Simulation summary

Calculations on Hg$_{4}$S$_{2}$SeTe (space group I-4) with PET-MAD-S 1.6 (machine-learned potential) yield an elastic constant C$_{44}$ of 20.76 GPa, a ν (Hill average) of 0.376, a longitudinal sound speed in the polycrystalline material of 2.937 km/s, a v$_{t}$ (polycrystal) of 1.308 km/s and a Debye temperature from elastic constants of 142.7 K.
Calculations on In2Ga2PSb3 (space group P3m1) with DFT-PBEsol yield an elastic constant C$_{44}$ of 21.14 GPa, a ν (Hill average) of 0.285, a calculated Vickers hardness (empirical relation) of 3.852 GPa, a longitudinal sound speed in the polycrystalline material of 3.949 km/s, a v$_{t}$ (polycrystal) of 2.165 km/s and a Debye temperature from elastic constants of 233.4 K.
With PET-MAD-S 1.6 (machine-learned potential), we obtain for BaZnGa2Al (space group I-4m2) an elastic constant C$_{44}$ of 50.26 GPa, a ν (Hill average) of 0.204, a longitudinal sound speed in the polycrystalline material of 4.273 km/s, a v$_{t}$ (polycrystal) of 2.607 km/s and a Debye temperature from elastic constants of 305.2 K.
Calculations on lithium magnesium titanium selenide (Li$_{2}$MgTiSe$_{4}$) (space group I-4) with SevenNet-l3i5 (machine-learned potential) yield an elastic constant C$_{44}$ of 13.60 GPa, a ν (Hill average) of 0.339, a longitudinal sound speed in the polycrystalline material of 3.603 km/s, a v$_{t}$ (polycrystal) of 1.779 km/s and a Debye temperature from elastic constants of 201.8 K.
With DFT-HSE06, we obtain for MgRuIrGa intermetallic (space group F-43m) an elastic constant C$_{44}$ of 111.1 GPa, a ν (Hill average) of 0.284, a longitudinal sound speed in the polycrystalline material of 5.319 km/s, a v$_{t}$ (polycrystal) of 2.922 km/s and a Debye temperature from elastic constants of 402.6 K.
Calculations on LaCoAl$_{6}$ intermetallic (space group P4/mmm) with PET-OMAD-S (machine-learned potential) yield an elastic constant C$_{44}$ of 54.66 GPa, a ν (Hill average) of 0.255, a longitudinal sound speed in the polycrystalline material of 6.018 km/s, a v$_{t}$ (polycrystal) of 3.450 km/s and a Debye temperature from elastic constants of 433.9 K.
Calculations on IrCu$_{2}$Ni intermetallic (space group I4/mmm) with PET-OMat-S (machine-learned potential) yield an elastic constant C$_{44}$ of 91.28 GPa, a ν (Hill average) of 0.360, a longitudinal sound speed in the polycrystalline material of 4.611 km/s, a v$_{t}$ (polycrystal) of 2.156 km/s and a Debye temperature from elastic constants of 312.8 K.
Calculations on Hf$_{2}$Ti$_{2}$Al$_{3}$ intermetallic (space group P6/mmm) with PET-OMat-S (machine-learned potential) yield an elastic constant C$_{44}$ of 54.22 GPa, a ν (Hill average) of 0.237, a longitudinal sound speed in the polycrystalline material of 5.254 km/s, a v$_{t}$ (polycrystal) of 3.084 km/s and a Debye temperature from elastic constants of 387.7 K.
With rVV10, we obtain for Ga$_{4}$Te$_{3}$Se (space group P3m1) an elastic constant C$_{44}$ of 7.83 GPa and a ν (Hill average) of 0.272.
Calculations on HfCuGa intermetallic (space group P-62m) with MACE-MPA-0 (machine-learned potential) yield an elastic constant C$_{44}$ of 80.69 GPa, a ν (Hill average) of 0.302, a longitudinal sound speed in the polycrystalline material of 4.318 km/s, a v$_{t}$ (polycrystal) of 2.300 km/s and a Debye temperature from elastic constants of 302.8 K.
Calculations on lanthanum osmium mercury carbide (LaOs$_{2}$Hg$_{2}$C) (space group P4/mmm) with PET-OMAD-S (machine-learned potential) yield an elastic constant C$_{44}$ of 67.68 GPa, a ν (Hill average) of 0.300, a longitudinal sound speed in the polycrystalline material of 4.392 km/s, a v$_{t}$ (polycrystal) of 2.346 km/s and a Debye temperature from elastic constants of 298.8 K.
With DFT (LDA), we obtain for RbCl3 (space group R-3m) an elastic constant C$_{44}$ of -0.82 GPa.
With MACE-MPA-0 (machine-learned potential), we obtain for TaVTi$_{4}$Ga$_{2}$ intermetallic (space group I4/mmm) (remark: doubtful: it relaxed to a cell whose proportions differ from the given one's by over 8%) an elastic constant C$_{44}$ of 88.60 GPa, a ν (Hill average) of 0.308, a longitudinal sound speed in the polycrystalline material of 5.269 km/s, a v$_{t}$ (polycrystal) of 2.774 km/s and a Debye temperature from elastic constants of 367.5 K.
Calculations on TaNb$_{3}$C$_{2}$As$_{2}$ (space group P3m1) with PET-OMat-S (machine-learned potential) yield an elastic constant C$_{44}$ of 158.6 GPa, a ν (Hill average) of 0.241, a longitudinal sound speed in the polycrystalline material of 6.413 km/s, a v$_{t}$ (polycrystal) of 3.747 km/s and a Debye temperature from elastic constants of 506.8 K.
Calculations on Ta2WB6 (space group R-3m) with PET-OMat-S (machine-learned potential) yield an elastic constant C$_{44}$ of 182.2 GPa, a ν (Hill average) of 0.255, a longitudinal sound speed in the polycrystalline material of 6.489 km/s, a v$_{t}$ (polycrystal) of 3.724 km/s and a Debye temperature from elastic constants of 589.5 K.
With PET-OMat-S (machine-learned potential), we obtain for SrAu$_{3}$Ga$_{2}$ intermetallic (space group P6/mmm) an elastic constant C$_{44}$ of 22.23 GPa, a ν (Hill average) of 0.359, a longitudinal sound speed in the polycrystalline material of 3.078 km/s, a v$_{t}$ (polycrystal) of 1.443 km/s and a Debye temperature from elastic constants of 174.8 K.
Calculations on Ga7P2As2Sb3 (space group I-4m2) with DFT-PBEsol yield an elastic constant C$_{44}$ of 46.93 GPa, a ν (Hill average) of 0.251, a calculated Vickers hardness (empirical relation) of 5.715 GPa, a longitudinal sound speed in the polycrystalline material of 4.677 km/s, a v$_{t}$ (polycrystal) of 2.696 km/s and a Debye temperature from elastic constants of 307.9 K.
Calculations on CuAu-ordered CuInS$_{2}$ with BEEF-vdW yield an elastic constant C$_{44}$ of 33.02 GPa, a ν (Hill average) of 0.322, a longitudinal sound speed in the polycrystalline material of 4.529 km/s, a v$_{t}$ (polycrystal) of 2.321 km/s and a Debye temperature from elastic constants of 274.9 K. When CuInS2 (I-42d) is measured, the Debye temperature is 264 K (bulk).
With PET-OMAD-S (machine-learned potential), we obtain for AgAl$_{3}$P$_{2}$Se$_{2}$ (space group P-4m2) an elastic constant C$_{44}$ of 34.63 GPa, a ν (Hill average) of 0.319, a longitudinal sound speed in the polycrystalline material of 5.325 km/s, a v$_{t}$ (polycrystal) of 2.747 km/s and a Debye temperature from elastic constants of 325.8 K.
With MACE-MPA-0 (machine-learned potential), we obtain for ScMn$_{2}$Ga$_{4}$ intermetallic (space group I4/mmm) an elastic constant C$_{44}$ of 44.65 GPa, a ν (Hill average) of 0.215, a longitudinal sound speed in the polycrystalline material of 4.815 km/s, a v$_{t}$ (polycrystal) of 2.902 km/s and a Debye temperature from elastic constants of 383.9 K.
Calculations on CsGeSb (space group P63mc) with DFT-PBEsol yield an elastic constant C$_{44}$ of 17.92 GPa, a ν (Hill average) of 0.259, a longitudinal sound speed in the polycrystalline material of 3.083 km/s, a v$_{t}$ (polycrystal) of 1.759 km/s and a Debye temperature from elastic constants of 177.4 K.
Calculations on Hg$_{2}$SnSiP$_{4}$ (space group I-4) with PET-OMat-S (machine-learned potential) yield an elastic constant C$_{44}$ of 43.77 GPa, a ν (Hill average) of 0.284, a longitudinal sound speed in the polycrystalline material of 4.226 km/s, a v$_{t}$ (polycrystal) of 2.322 km/s and a Debye temperature from elastic constants of 267.2 K.
With SevenNet-0 (machine-learned potential), we obtain for Ga$_{4}$GeAs$_{2}$Se (space group I-42m) an elastic constant C$_{44}$ of 21.65 GPa, a ν (Hill average) of 0.319, a longitudinal sound speed in the polycrystalline material of 3.821 km/s, a v$_{t}$ (polycrystal) of 1.968 km/s and a Debye temperature from elastic constants of 227.5 K.
With DFT-HSE06, we obtain for ScPdCdZn intermetallic (space group F-43m) an elastic constant C$_{44}$ of 41.85 GPa and a ν (Hill average) of 0.397.